{"compound": "Nb1 Sb4 V1", "space_group": "Cm", "method": "DFT-r2SCAN", "unit cell volume [Å³]": 263.1, "number of atoms in the cell": 12}
{"compound": "Ag3 Sc1 Sr2", "space_group": "P4/mmm", "method": "r²SCAN+D3(BJ)+SOC", "unit cell volume [Å³]": 150.3, "number of formula units Z": 1}